* tetragonal Nb2RuPd (space group P4/mmm, tetragonal), Ru-99 Mossbauer data: DFT-r2SCAN δ(Ru) relative to metallic Ru 0.14 mm/s, quadrupolar coupling constant at the Ru nucleus 0.59 mm/s, electric field gradient Vzz at Ru 7.64 ×10²¹ V/m², EFG asymmetry (Ru) 0.00
* triclinic La3RuIn (space group P-1, triclinic), Ru-99 Mossbauer data: DFT-r2SCAN δ(Ru) relative to metallic Ru -0.05 mm/s, quadrupolar coupling constant at the Ru nucleus -1.36 mm/s, EFG asymmetry (Ru) 0.75
* tetragonal Sc2FeRuRh4B2 (space group P4/mbm, tetragonal), Ru-99 Mossbauer data: DFT-r2SCAN δ(Ru) relative to metallic Ru -0.15 mm/s, quadrupolar coupling constant at the Ru nucleus -0.45 mm/s, electric field gradient Vzz at Ru -5.80 ×10²¹ V/m², EFG asymmetry (Ru) 0.69
* orthorhombic CoRuIr (space group Cmcm, orthorhombic), Ru-99 Mossbauer data: DFT-r2SCAN δ(Ru) relative to metallic Ru -0.07 mm/s, quadrupolar coupling constant at the Ru nucleus 0.09 mm/s, electric field gradient Vzz at Ru 1.22 ×10²¹ V/m², EFG asymmetry (Ru) 0.63
* cubic TaRu2Be (space group Fm-3m, cubic), Ru-99 Mossbauer data: DFT-r2SCAN δ(Ru) relative to metallic Ru -0.18 mm/s, quadrupolar coupling constant at the Ru nucleus 0.00 mm/s
* tetragonal Zr5Co4Ru (space group P4/mmm, tetragonal), Ru-99 Mossbauer data: DFT-r2SCAN δ(Ru) relative to metallic Ru 0.01 mm/s, quadrupolar coupling constant at the Ru nucleus 0.04 mm/s, electric field gradient Vzz at Ru 0.54 ×10²¹ V/m², EFG asymmetry (Ru) 0.00
* orthorhombic YRuSi (space group Pnma, orthorhombic), Ru-99 Mossbauer data: DFT-r2SCAN δ(Ru) relative to metallic Ru -0.25 mm/s, quadrupolar coupling constant at the Ru nucleus 0.48 mm/s, electric field gradient Vzz at Ru 6.23 ×10²¹ V/m², EFG asymmetry (Ru) 0.21
* monoclinic Y4Ru2In5 (space group P2/m, monoclinic), Ru-99 Mossbauer data: DFT-r2SCAN δ(Ru) relative to metallic Ru -0.09 mm/s, quadrupolar coupling constant at the Ru nucleus 0.55 mm/s, electric field gradient Vzz at Ru 7.04 ×10²¹ V/m², EFG asymmetry (Ru) 0.83
* monoclinic SrAgRu2O8 (space group C2/m, monoclinic), Ru-99 Mossbauer data: DFT-r2SCAN δ(Ru) relative to metallic Ru 0.53 mm/s, quadrupolar coupling constant at the Ru nucleus 0.13 mm/s, electric field gradient Vzz at Ru 1.67 ×10²¹ V/m², EFG asymmetry (Ru) 0.35
* orthorhombic NbRuB3 (space group Cmcm, orthorhombic), Ru-99 Mossbauer data: DFT-r2SCAN δ(Ru) relative to metallic Ru -0.40 mm/s, quadrupolar coupling constant at the Ru nucleus -0.36 mm/s, electric field gradient Vzz at Ru -4.67 ×10²¹ V/m², EFG asymmetry (Ru) 0.86